{"formula": "SrAg2GeTe4", "sg": "I222", "xc": "r2SCAN+rVV10", "germanium electric field gradient (V_zz) [×10²¹ V/m²]": 1.55, "germanium electric field gradient (EFG) asymmetry parameter": 0.49, "magnitude of C_Q(Ge) [MHz]": 7.34, "highest ν_NQR(Ge) [MHz]": 1.20, "tellurium electric field gradient (V_zz) [×10²¹ V/m²]": 44.9, "tellurium electric field gradient (EFG) asymmetry parameter": 0.67}